DFT results

## tetragonal CuInGa5 [P4/mmm]
r2SCAN meta-GGA results
D(EF): 0.39 per eV per atom